DFT results

r²SCAN+U predicts that Tl2NpTe2O8 (space group No. 2) has a mean Bader atomic volume of thallium of 30.9 Å³, a mean Bader atomic volume of neptunium of 14.1 Å³, a mean Bader atomic volume of tellurium of 20.7 Å³ and a mean Bader atomic volume of oxygen of 15.6 Å³. r²SCAN predicts that Sr4InSi (space group No. 15) has a mean Bader atomic volume of strontium of 26.3 Å³, a mean Bader atomic volume of indium of 80.9 Å³ and a mean Bader atomic volume of silicon of 44.0 Å³.